Computed values

At the r2SCAN meta-GGA level, CuLaYZn (space group F-43m, cubic) shows a position of the reflectivity dip of 510 nm and a dip reflectivity R_dip of 41 %.